Q: What does r2SCAN give for ordered Mg0.75Hg0.25S [Pmn21]?
A: The Frohlich mass (hole) is 1.6 m_e and the Frohlich mass (electron) is 0.30 m_e.

Q: What does r2SCAN give for alpha-quartz silicon(IV) oxide?
A: The Frohlich mass (hole) is 6.0 m_e and the Frohlich mass (electron) is 0.50 m_e.